Calculated properties

With r2SCAN meta-GGA, we obtain for Na2CeCu2S4 in C2/m an electron mass (along b) of 8.4 m_e.